Calculations on monoclinic O$_{5}$Sr$_{2}$W (C2/c) with HSE06 yield a smallest first-neighbour distance of tungsten of 1.889 Å and a largest W–ligand distance in the first coordination shell of 1.950 Å.